C21H15NO3 (No. 2) | r²SCAN+rVV10 | main component Vzz of the EFG tensor at N: -8.91 ×10²¹ V/m² | η of the EFG at N: 0.14 | unsigned quadrupole coupling constant (QCC) of N: 4.40 MHz | highest nuclear quadrupole resonance frequency of nitrogen: 3.46 MHz
Fr2TlYI6 (No. 225) | r²SCAN+rVV10 | main component Vzz of the EFG tensor at Fr: 0.00 ×10²¹ V/m² | main component Vzz of the EFG tensor at Tl: 0.00 ×10²¹ V/m² | main component Vzz of the EFG tensor at Y: 0.00 ×10²¹ V/m² | main component Vzz of the EFG tensor at I: 16.1 ×10²¹ V/m² | η of the EFG at I: 0.00 | unsigned quadrupole coupling constant (QCC) of I: 268 MHz
SrLaAuZn (P4mm) | r²SCAN | main component Vzz of the EFG tensor at Sr: -1.07 ×10²¹ V/m² | η of the EFG at Sr: 0.00 | unsigned quadrupole coupling constant (QCC) of Sr: 7.87 MHz | highest nuclear quadrupole resonance frequency of strontium: 1.31 MHz | main component Vzz of the EFG tensor at La: 2.06 ×10²¹ V/m² | η of the EFG at La: 0.00
YAgCdCl6 (P-31c) | r²SCAN+rVV10 | main component Vzz of the EFG tensor at Ag: 0.018 ×10²¹ V/m² | η of the EFG at Ag: 0.00 | main component Vzz of the EFG tensor at Y: 1.09 ×10²¹ V/m² | η of the EFG at Y: 0.00 | main component Vzz of the EFG tensor at Cd: 0.66 ×10²¹ V/m² | η of the EFG at Cd: 0.00
Ca3Ni4Si4N3 (No. 139) | r²SCAN | main component Vzz of the EFG tensor at Ni: -1.88 ×10²¹ V/m² | η of the EFG at Ni: 0.29 | unsigned quadrupole coupling constant (QCC) of Ni: 7.35 MHz | highest nuclear quadrupole resonance frequency of nickel: 3.72 MHz
RbPoO2(OH) (No. 2) | r²SCAN | main component Vzz of the EFG tensor at H: 3.70 ×10²¹ V/m² | η of the EFG at H: 0.03 | unsigned quadrupole coupling constant (QCC) of H: 0.256 MHz | highest nuclear quadrupole resonance frequency of hydrogen: 0.194 MHz
Sc2CBr2 (R-3m) | r²SCAN+rVV10 | main component Vzz of the EFG tensor at Br: 6.55 ×10²¹ V/m² | η of the EFG at Br: 0.00 | unsigned quadrupole coupling constant (QCC) of Br: 48.9 MHz | highest nuclear quadrupole resonance frequency of bromine: 24.4 MHz
CaFeNiGe2 (No. 119) | r²SCAN | main component Vzz of the EFG tensor at Ca: -1.03 ×10²¹ V/m² | η of the EFG at Ca: 0.00 | unsigned quadrupole coupling constant (QCC) of Ca: 1.02 MHz | highest nuclear quadrupole resonance frequency of calcium: 0.218 MHz | main component Vzz of the EFG tensor at Fe: -2.07 ×10²¹ V/m² | η of the EFG at Fe: 0.00
CaLa2Pd4As4 (No. 47) | r²SCAN | main component Vzz of the EFG tensor at Ca: 1.24 ×10²¹ V/m² | η of the EFG at Ca: 0.42 | unsigned quadrupole coupling constant (QCC) of Ca: 1.22 MHz | highest nuclear quadrupole resonance frequency of calcium: 0.257 MHz | main component Vzz of the EFG tensor at La: 1.78 ×10²¹ V/m² | η of the EFG at La: 0.11
C6H4BrHgNO2 (C2/c) | r²SCAN+rVV10 | main component Vzz of the EFG tensor at N: -4.92 ×10²¹ V/m² | unsigned quadrupole coupling constant (QCC) of N: 2.43 MHz | highest nuclear quadrupole resonance frequency of nitrogen: 1.90 MHz | main component Vzz of the EFG tensor at Br: -27.1 ×10²¹ V/m² | η of the EFG at Br: 0.65
NaMnAlF6 (No. 163) | r²SCAN+U | main component Vzz of the EFG tensor at F: 8.50 ×10²¹ V/m² | η of the EFG at F: 0.43
AgHgNiF6 (C2/c) | r²SCAN+U | main component Vzz of the EFG tensor at Ag: -14.3 ×10²¹ V/m² | main component Vzz of the EFG tensor at Ni: 0.62 ×10²¹ V/m² | η of the EFG at Ni: 0.73 | unsigned quadrupole coupling constant (QCC) of Ni: 2.44 MHz | highest nuclear quadrupole resonance frequency of nickel: 1.32 MHz
CaRuBN (P4/nmm) | r²SCAN | main component Vzz of the EFG tensor at Ca: 0.20 ×10²¹ V/m² | η of the EFG at Ca: 0.00 | unsigned quadrupole coupling constant (QCC) of Ca: 0.202 MHz | highest nuclear quadrupole resonance frequency of calcium: 0.043 MHz | main component Vzz of the EFG tensor at Ru: -1.16 ×10²¹ V/m² | η of the EFG at Ru: 0.00
Ni5Rh4Cu (No. 12) | r²SCAN | main component Vzz of the EFG tensor at Cu: -0.11 ×10²¹ V/m² | η of the EFG at Cu: 0.98 | unsigned quadrupole coupling constant (QCC) of Cu: 0.565 MHz | highest nuclear quadrupole resonance frequency of copper: 0.325 MHz
AgSnSe (P21/c) | r²SCAN+rVV10 | main component Vzz of the EFG tensor at Ag: 10.3 ×10²¹ V/m² | η of the EFG at Ag: 0.26 | main component Vzz of the EFG tensor at Sn: -16.4 ×10²¹ V/m² | η of the EFG at Sn: 0.57 | main component Vzz of the EFG tensor at Se: -7.36 ×10²¹ V/m² | η of the EFG at Se: 0.59
HfZr2PdCu2Al3 (Amm2) | r²SCAN | main component Vzz of the EFG tensor at Hf: -18.1 ×10²¹ V/m² | η of the EFG at Hf: 0.29 | unsigned quadrupole coupling constant (QCC) of Hf: 1471 MHz | highest nuclear quadrupole resonance frequency of hafnium: 313 MHz | main component Vzz of the EFG tensor at Zr: -7.35 ×10²¹ V/m² | η of the EFG at Zr: 0.44